Calculated properties

At the r2SCAN level, Hf2Pd3Zn2 (C2/m) shows a ⟨q_Bader⟩(Hf) of 1.74 e, a ⟨q_Bader⟩(Pd) of -1.12 e and a ⟨q_Bader⟩(Zn) of -0.05 e.

According to r2SCAN, hexagonal Mn4NiAuN2 (P-6m2) has a ⟨q_Bader⟩(Mn) of 1.08 e, a ⟨q_Bader⟩(Ni) of -0.52 e, a ⟨q_Bader⟩(Au) of -0.67 e and a ⟨q_Bader⟩(N) of -1.56 e.

According to r2SCAN, Ca5Ge2N6 (C2/c) has a ⟨q_Bader⟩(Ca) of 1.48 e, a ⟨q_Bader⟩(Ge) of 1.83 e and a ⟨q_Bader⟩(N) of -1.84 e.

According to r2SCAN+rVV10, C15H15I2NO4S2 (P-1) has a ⟨q_Bader⟩(C) of 0.26 e, a ⟨q_Bader⟩(H) of 0.05 e, a ⟨q_Bader⟩(O) of -1.15 e, a ⟨q_Bader⟩(N) of -1.08 e, a ⟨q_Bader⟩(S) of 0.28 e and a ⟨q_Bader⟩(I) of 0.20 e.

According to r2SCAN+rVV10, orthorhombic Rb2AuAs (Cmcm) has a ⟨q_Bader⟩(Rb) of 0.74 e, a ⟨q_Bader⟩(Au) of -0.55 e and a ⟨q_Bader⟩(As) of -0.92 e.

At the r2SCAN+rVV10 level, monoclinic C12H12N2O4S2 (C2/c) shows a ⟨q_Bader⟩(C) of 0.43 e, a ⟨q_Bader⟩(H) of 0.16 e, a ⟨q_Bader⟩(O) of -1.18 e, a ⟨q_Bader⟩(N) of -1.30 e and a ⟨q_Bader⟩(S) of 0.15 e.

According to r2SCAN+rVV10, hexagonal ordered Cs2.5Li0.5Sb (P63/mmc) has a ⟨q_Bader⟩(Cs) of 0.65 e, a ⟨q_Bader⟩(Li) of 0.84 e and a ⟨q_Bader⟩(Sb) of -2.05 e.

According to r2SCAN+rVV10, tetragonal BaFeP (P4/nmm) has a ⟨q_Bader⟩(Ba) of 0.88 e, a ⟨q_Bader⟩(Fe) of 0.47 e and a ⟨q_Bader⟩(P) of -1.35 e.

According to r2SCAN, Hf2RhSi2 (P4/mbm) has a ⟨q_Bader⟩(Hf) of 1.49 e, a ⟨q_Bader⟩(Rh) of -1.38 e and a ⟨q_Bader⟩(Si) of -0.80 e.

According to r2SCAN, tetragonal ScNiBC (P4/nmm) has a ⟨q_Bader⟩(Sc) of 1.79 e, a ⟨q_Bader⟩(Ni) of -0.13 e, a ⟨q_Bader⟩(B) of 0.57 e and a ⟨q_Bader⟩(C) of -2.23 e.

According to r2SCAN, tetragonal Ti4SnSb2 (I-42d) has a ⟨q_Bader⟩(Ti) of 1.09 e, a ⟨q_Bader⟩(Sn) of -1.38 e and a ⟨q_Bader⟩(Sb) of -1.48 e.

According to r2SCAN, Sc2Fe3Rh (P63/mmc) has a ⟨q_Bader⟩(Sc) of 1.48 e, a ⟨q_Bader⟩(Fe) of -0.45 e and a ⟨q_Bader⟩(Rh) of -1.60 e.

At the r2SCAN level, Y2RhSnSi (C2/m) shows a ⟨q_Bader⟩(Y) of 1.61 e, a ⟨q_Bader⟩(Rh) of -1.27 e, a ⟨q_Bader⟩(Sn) of -1.52 e and a ⟨q_Bader⟩(Si) of -0.43 e.

According to r2SCAN+rVV10, cubic Fr2LiYbI6 (Fm-3m) has a ⟨q_Bader⟩(Fr) of 0.85 e, a ⟨q_Bader⟩(Li) of 0.91 e, a ⟨q_Bader⟩(Yb) of 1.77 e and a ⟨q_Bader⟩(I) of -0.73 e.

According to r2SCAN, tetragonal ScHfPd2 (P4/mmm) has a ⟨q_Bader⟩(Sc) of 1.61 e, a ⟨q_Bader⟩(Hf) of 1.59 e and a ⟨q_Bader⟩(Pd) of -1.60 e.

According to r2SCAN+rVV10, triclinic C12H12Dy2N2O16 (P-1) has a ⟨q_Bader⟩(N) of -1.30 e, a ⟨q_Bader⟩(H) of 0.28 e, a ⟨q_Bader⟩(Dy) of 2.34 e, a ⟨q_Bader⟩(C) of 1.25 e and a ⟨q_Bader⟩(O) of -1.28 e.